According to r2SCAN with HSE06's shift, amorphous Ge34As30Te36 (remark: a learned potential made the glass) has a refractive index (1550 nm) of 4.349.
At the r2SCAN with HSE06's shift level, amorphous Si48Se52 (at.%) (remark: a learned potential made the glass) shows a refractive index (1550 nm) of 2.438.
At the r2SCAN with HSE06's shift level, amorphous Ge27Si31Se20S22 (at.%) (remark: a learned potential made the glass) shows a refractive index (1550 nm) of 2.932.
According to r2SCAN with HSE06's shift, amorphous Ag6Te87Se7 (at.%) (remark: a learned potential made the glass) has a refractive index (1550 nm) of 5.157.